Calculated properties

At the HSE06 level, K2SeF6 [P-3m1, #164] shows a calculated min. direct gap of 5.74 eV.